Ag5FCl4 (I4/mmm) was studied in GFN1-xTB (tight binding), where its unit cell volume (20 atoms) equals 438.9 Å³.
orthorhombic Hf3Zr5In2Bi2 (Imm2) was studied in r2SCAN meta-GGA, where its unit cell volume equals 545.3 Å³ and its number of atoms in the cell equals 24.
cubic Ga8As7P (F-43m) was studied in HSE06 hybrid DFT, where its unit cell volume equals 1446 Å³ and its number of atoms in the cell equals 64.
Within r2SCAN meta-GGA, trigonal CsPbLaF6 (P3) is found to have a unit cell volume (Z = 1) of 154.3 Å³.